Q: What does hybrid DFT (HSE06) give for CuCr4AlSe8 (F-43m) (+2% uniaxial strain along [110])?
A: The total magnetic moment per atom is 0.86 Bohr magnetons per atom.